r2SCAN+rVV10 gives Pt2SnSe6 (#12) a distance to the convex hull of 1 meV per atom, an atomization energy per atom of 4.01 eV atom⁻¹, a calculated density of 7.73 g/cm3 and a formation energy per atom including spin-orbit coupling of -0.455 eV atom⁻¹. r2SCAN+U predicts that Fe21O23 (P1) has a ΔEf of -1.47 eV atom⁻¹. r2SCAN+rVV10 predicts that MgZnSe2 (P3m1) has a wavenumber shift per unit pressure of the highest-lying mode of 7.3 cm-1/GPa, a γi of the highest-frequency mode of 1.41, a lowest mode Grüneisen parameter γi, excluding modes below 50 cm-1 of -1.9 and a volumetric elastic modulus of 58 GPa. HSE06+SOC predicts that holes in Pb2Se5 (P1) has a S at carrier concentration 1e+18 cm⁻³ and T = 900 K of -120 μV/K, a S at carrier concentration 1e+19 cm⁻³ and T = 900 K of 314 μV/K, a S at carrier concentration 1e+20 cm⁻³ and T = 900 K of 278 μV/K and a S at carrier concentration 1e+21 cm⁻³ and T = 900 K of 129 μV/K. PBEsol+D3(BJ) predicts that Zn2Cd2SSe2Te (#38) has a directional harmonic mean hole mass ⟨1/mh*⟩⁻¹ of 0.153 m_0. HSE gives CaCuO2 (Cmcm) an electronic part of the relative permittivity (εel) of 4.23, a refractive index (RI) of 2.06, a birefringence δ of 0.440, a below-gap reflectance of 0.120 and an electronic part of the polarisability (αel) of 6.17 Å³ per formula unit. r²SCAN gives melt-quenched amorphous Ni60Hf31Ta9 (remark: a learned potential made the glass; some cells are partly ordered) a harmonic cV at 100 K of 0.156 J g⁻¹ K⁻¹, a harmonic cV at 150 K of 0.192 J g⁻¹ K⁻¹, a harmonic cV at 200 K of 0.208 J g⁻¹ K⁻¹, a harmonic cV at 250 K of 0.216 J g⁻¹ K⁻¹, a harmonic cV at room temperature of 0.221 J g⁻¹ K⁻¹ and a harmonic cV at 400 K of 0.226 J g⁻¹ K⁻¹. r2SCAN+U gives ZnFe2AsO4 (C2/c) a N(EF) of 0.027 per eV per atom. r2SCAN+rVV10 gives a cubic tantalum carbide (100)/orthorhombic thallium fluoride (001) stack (remark: this method failed a lab check: work of separation) an interface separation energy of 0.88 J/m^2. HSE predicts that Ca replacing Zr paired with Ta replacing Zr in monoclinic ZrO2 (remark: the host may rearrange around Ca_Zr(0)) has a binding energy Eb for neutral pair from neutral constituents (isolated defects minus complex) of 3.26 eV. HSE predicts that MnAu6CdAg (Cm) has a computed electronic band gap of 0.00 eV. HSE gives LiPb3SiS4Br3 (P63) a V/N of 26.6 Å³/atom. r²SCAN gives the 193Ir Mössbauer spectrum of YbHf2Ir3 (P4/mmm) a site-averaged isomer shift δIS (rel. to Ir metal) of 1.18 mm/s. r2SCAN+rVV10 predicts that Cu2MgSiTe4 (I-42m) has a distance to the convex hull of 25 meV per atom, an atomization energy per atom of 3.43 eV atom⁻¹, a calculated density of 5.23 g/cm3 and a formation energy per atom including spin-orbit coupling of -0.307 eV atom⁻¹. EAM (force field) predicts that TiTa5NiPt (#25) has a V/N of 17.3 Å³/atom. r2SCAN with HSE06's shift gives glassy As46Ge20Se34 (remark: a learned potential made the glass; this method failed a lab check: Tauc gap, between like materials) a computed E_Tauc of 1.11 eV. r²SCAN predicts that the (101) surface of La2SnO5 (#62) (outermost layer SnO2, subsurface LaO2) has an energy of occupied surface states above the valence band maximum of 0.28 eV, a depth of empty surface states below the conduction band minimum of 2.19 eV and an azimuthally averaged tensile surface stress of 0.4 N/m. MS-B86bl predicts that the (0001) surface of NiCu2 (#164) (12.2 Å film) has a near-Fermi-level density of states (DOS, window half-width ≈ 0.2 eV) of 0.598 states/eV per atom. r²SCAN predicts that YPd2In7 (#139) has a ΔEf of -0.52 eV atom⁻¹. RS-DDH predicts that α-CO (at 1.5 GPa) has a computed electronic band gap of 11.06 eV. r²SCAN gives Sc4P3Se (#65) a ΔEf of -1.79 eV atom⁻¹. r²SCAN predicts that SrVO2 (#166) (remark: not the ground state) has a V/N of 13.0 Å³/atom. r²SCAN gives the 119Sn Mössbauer spectrum of Zn2SnSiAs4 (I-4) a δIS (Sn, rel. to CaSnO3 or SnO2) of 1.81 mm/s, an electric quadrupole splitting at the tin nucleus of 0.07 mm/s, an electric field gradient (EFG) Vzz at tin nuclei of -0.87 ×10²¹ V/m² and an EFG asymmetry (Sn) of 0.00. r²SCAN gives Ca3Ni4Si2 (#12) a 46 component of the elastic stiffness tensor in Voigt notation of 16.9 GPa. r2SCAN shifted to the HSE06 gap gives SrInPaO5 (#15) a threshold energy for direct absorption of 1 per micrometer of 4.81 eV, a computed optical absorption onset relative to Eg of 0.46 eV, a threshold energy for direct absorption of 10 per micrometer of 5.49 eV, an α_direct at λ = 589 nm of 0.00 per μm and a η_max of an ideal 0.5 μm thick solar cell (direct transitions only) of 0.0 %. HSE gives braggite PdPt3S4 a computed electronic band gap of 1.26 eV. r²SCAN gives Fe4CoNi3 (#229) a calculated density of 8.30 g/cm3, a formation energy with respect to competing phases of 113 meV per atom, an atomization energy per atom of 4.69 eV atom⁻¹ and a total density of states (TDOS) at EF of 1.22 per eV per atom. r²SCAN predicts that BaCa3Al8 (#156) has a N(EF) of 0.46 per eV per atom. r2SCAN+rVV10 gives CsTl2BiI6 (#146) a distance to the convex hull of 74 meV per atom, an atomization energy per atom of 2.48 eV atom⁻¹, a calculated density of 5.14 g/cm3 and a formation energy per atom including spin-orbit coupling of -0.737 eV atom⁻¹. r²SCAN predicts that MnCo2P (#225) has a V/N of 10.9 Å³/atom. HSE12s+SOC gives HfO (P-62m) (-3% uniaxial strain along [11-20], other dimensions held) a computed Eg (direct) of 0.475 eV. r²SCAN predicts that LaGe (Cmcm) has a calculated density of 6.52 g/cm3, a formation energy with respect to competing phases of -12 meV per atom, an atomization energy per atom of 4.85 eV atom⁻¹ and a total density of states (TDOS) at EF of 0.63 per eV per atom.